First-principles data

crystal & space group & functional & result \\
\hline
GdMg2Ni9 & R-3m & r²SCAN & hull distance 0.0 meV atom⁻¹; cohesion energy 4.33 eV/atom; DOS(EF) 0.67 per eV per atom; bare electronic specific heat coefficient γ 19.1 mJ/(mol K²); mass density 7.78 g/cm3 \\
intermetallic MgAuIn & F-43m, no. 216 & r²SCAN & hull distance 0.0 meV atom⁻¹; cohesion energy 2.97 eV/atom; DOS(EF) 0.38 per eV per atom; bare electronic specific heat coefficient γ 2.67 mJ/(mol K²); mass density 8.31 g/cm3; ΔEf with SOC -0.484 eV/atom \\
intermetallic BaLa4Mg5 & P4/mmm, no. 123 & r²SCAN & hull distance 16 meV atom⁻¹; cohesion energy 2.74 eV/atom; DOS(EF) 0.93 per eV per atom; bare electronic specific heat coefficient γ 21.9 mJ/(mol K²); mass density 4.05 g/cm3 \\
cesium palladium uranium telluride (Cs2Pd2UTe4) & C2/m, no. 12 & r2SCAN+rVV10 & hull distance 28 meV atom⁻¹; cohesion energy 3.86 eV/atom; DOS(EF) 0.35 per eV per atom; bare electronic specific heat coefficient γ 7.29 mJ/(mol K²); mass density 6.94 g/cm3; ΔEf with SOC -0.919 eV/atom \\
intermetallic Ta4Cr3 & P6/mmm, no. 191 & r²SCAN & hull distance 71 meV atom⁻¹; cohesion energy 5.98 eV/atom; DOS(EF) 0.71 per eV per atom; bare electronic specific heat coefficient γ 11.69 mJ/(mol K²); mass density 13.51 g/cm3; ΔEf with SOC 0.060 eV/atom \\
intermetallic Sr2IrZn7 & P-4m2, no. 115 & r²SCAN & hull distance 75 meV atom⁻¹; cohesion energy 2.34 eV/atom; DOS(EF) 0.50 per eV per atom; bare electronic specific heat coefficient γ 11.7 mJ/(mol K²); mass density 7.04 g/cm3; ΔEf with SOC -0.239 eV/atom \\
scandium manganese cobalt boride (Sc2MnCo5B2) & P4/mbm, no. 127 & r²SCAN & hull distance 11 meV atom⁻¹; cohesion energy 5.14 eV/atom; DOS(EF) 0.33 per eV per atom; bare electronic specific heat coefficient γ 7.7 mJ/(mol K²); mass density 6.82 g/cm3 \\
thallium copper fluoride (TlCu2F8) & I422, no. 97 & r²SCAN & hull distance 82 meV atom⁻¹; cohesion energy 3.29 eV/atom; DOS(EF) 0.38 per eV per atom; bare electronic specific heat coefficient γ 9.8 mJ/(mol K²); mass density 5.68 g/cm3; ΔEf with SOC -1.740 eV/atom \\